Calculated properties

Within r²SCAN+rVV10, tetragonal cadmium diphosphide is found to have a cell volume V (24 atoms) of 553.9 Å³.
Within DFT-PBE, PbZnSeTe (R3m) is found to have a cell volume V (hexagonal axes, Z = 3) of 416.8 Å³.